Computed values

| Formula | Symmetry | Theory | Result |
|---|---|---|---|
| Ba4Ga6O12S | I-43m | PBEsol | unit-cell volume 910.2 Å³; number of atoms in the cell 46 |
| intermetallic HfPd2Al | P63/mmc | PBEsol | unit-cell volume 132.0 Å³; number of atoms in the cell 8 |
| Zn2Cd2Se3Te | Pm | r2SCAN | unit-cell volume (8 atoms) 217.4 Å³ |
| intermetallic Pd13Cu2 | P-1 | r2SCAN | unit-cell volume 218.2 Å³; number of atoms in the cell 15 |
| B1 ScSb | - | PBE | unit-cell volume (8 atoms) 204.4 Å³; volume per atom 25.55 Å³ |
| yttrium nickel copper carbide (Y2NiCuC) | P4/mmm | LDA | unit-cell volume 83.01 Å³; number of atoms in the cell 5 |
| HoAu2 | I4/mmm | RPBE | unit-cell volume (Z = 2) 129.8 Å³; volume per atom 21.63 Å³ |
| intermetallic TaNbWMo | Imm2 | PET-MAD-S 1.6 (machine-learned potential) | unit-cell volume (32 atoms) 539.8 Å³; volume per atom 16.87 Å³ |
| AgHg2GaS4 | I-42m | r2SCAN | unit-cell volume 379.5 Å³; number of atoms in the cell 16 |
| Ga5As3Te3 | Pmm2 | r2SCAN+rVV10 | unit-cell volume (Z = 1) 288.5 Å³ |
| intermetallic TiNb2Mo5 | Cm | PBE | unit-cell volume 260.9 Å³; number of formula units Z 2 |
| La3BiAl4O12 | Im-3m | MACE-MPA-0 (machine-learned potential) | unit-cell volume 444.5 Å³; number of atoms in the cell 40; volume per atom 11.11 Å³ |
| 1T-VSe2 | P-3m1 | r2SCAN+rVV10 | unit-cell volume (Z = 1) 61.57 Å³ |
| Mo2NbCN2 | Pm | PBEsol | unit-cell volume 65.31 Å³; number of atoms in the cell 6 |
| ordered Hf0.4Ti0.6O2 | R-3m | SevenNet-l3i5+D3(BJ) (machine-learned potential) | unit-cell volume (hexagonal axes) 443.6 Å³; number of atoms in the cell 45; volume per atom 9.857 Å³ |
| intermetallic RbK2Na9Bi4 | P4/mmm | r2SCAN+rVV10 | unit-cell volume (16 atoms) 470.7 Å³ |